DFT results

formula; space group; case; theory; result
SrMgPd2Hg; I-4m2; -; PET-MAD-S 1.6 (machine-learned potential); lowest zone-center optical phonon frequency (negative if imaginary) 76.17 cm^-1
CsK2Au3Bi2; R-3m; -; optPBE-vdW; lowest zone-center optical phonon frequency (negative if imaginary) 27.69 cm^-1
AgAlP2Se5S; P1; -; SevenNet-0+D3(BJ) (machine-learned potential); lowest zone-center optical phonon frequency (negative if imaginary) 39.34 cm^-1
MgCd2HgSe4; Amm2; -; PET-OMat-S+D3(BJ) (machine-learned potential); "lowest zone-center optical phonon frequency (negative if imaginary) 19.67 cm^-1; directionally averaged lattice thermal conductivity κL at 300 K 1.472 W/(m·K); average κL at 300 K (isotopically pure) 1.485 W/(m·K)"
Pt3Si; Pm-3m; -; hybrid DFT (HSE06); lowest zone-center optical phonon frequency (negative if imaginary) -123.4 cm^-1
Lu2AlSn3O6; C2/m; in the unit cell of Lu2ScSn3O6; MACE-MPA-0 (machine-learned potential); lowest zone-center optical phonon frequency (negative if imaginary) 43.43 cm^-1
Ga3N2As; P3m1; biaxial ε∥ = -2%, (10-10) plane; DFT (PBEsol); lowest zone-center optical phonon frequency (negative if imaginary) 32.04 cm^-1
Al2SeSTe; Cc; -; DFT (r2SCAN); lowest zone-center optical phonon frequency (negative if imaginary) 54.34 cm^-1